* Mg3FeO4 [C2/m], gap: HSE06, wavelength: 589, thickness: 500: r2SCAN+U with independent particles and HSE06's gap spread of the onset of absorption between polarisations 0.06 eV, absorption coefficient at 589 nm 0.00 per μm, limiting solar efficiency of a film 500 nm thick 1.3 %, electronic permittivity by independent particles 3.31, Abbe number 38.1